DFT results

AlGaAs2(100) [P-4m2] [zincblende (110)] deposited on Ga2AsP(112) [P-4m2] [zincblende (110)], coincidence cell 4
functional: r²SCAN+rVV10 with dielectric-dependent hybrid r²SCAN band edges
remark: not checked against measurements
VBO (AlGaAs2 relative to Ga2AsP): -0.08 eV
CBO (AlGaAs2 relative to Ga2AsP): -0.07 eV

monoclinic Cu8Al2Ge in C2/m, No. 12
functional: r²SCAN
closest Cu–Al contact distance: 2.50 angstrom
nearest-neighbour spacing d(Cu–Cu): 2.53 angstrom
closest Cu–Ge contact distance: 2.54 angstrom

Dy3Ni6Si2 in Im-3m
functional: r²SCAN
V/N: 15 A^3/atom

monoclinic Sc6CuAl3 in P21/m, No. 11
functional: r²SCAN
N(EF): 0.74 per eV per atom

orthorhombic Y2Zn3Ge in Fmmm, No. 69
functional: r²SCAN
ρ: 6.22 g cm⁻³

C20H28CoNa2O26 in P-1
functional: r²SCAN+U+rVV10 shifted to the HSE06 gap
direct absorption edge (α = 1 μm⁻¹): 4.03 eV
theoretical offset of the absorption onset above the band gap: 1.18 eV
direct absorption edge (α = 10 μm⁻¹): 4.16 eV
direct optical absorption coefficient α at λ = 589 nm: 0.00 per μm
limiting efficiency of a 0.5-micrometre-thick solar cell based on the direct absorption spectrum: 0.4 %

rhombohedral Zn3GaB6PO12 in R3m, No. 160, holes
functional: HSE06 + spin-orbit coupling
thermoelectric power at 600 K and a carrier density of 1e+18 cm⁻³: 816 μV K⁻¹
thermoelectric power at 600 K and a carrier density of 1e+19 cm⁻³: 618 μV K⁻¹
thermoelectric power at 600 K and a carrier density of 1e+20 cm⁻³: 419 μV K⁻¹
thermoelectric power at 600 K and a carrier density of 1e+21 cm⁻³: 217 μV K⁻¹

CuBSeS in I212121
functional: r²SCAN
remark: signs depend on the cell's orientation
NLO coefficient d14: -12.6 pm/V